{"compound": "HfMoO4", "space_group": "P2/c, monoclinic", "method": "r²SCAN, with HSE06's ε∞", "highest Γ-point phonon frequency including LO–TO splitting [cm^-1]": 793}
{"compound": "Ca2HfZrO6", "space_group": "P21/c", "method": "r2SCAN", "highest Γ-point phonon frequency including LO–TO splitting [cm^-1]": 783}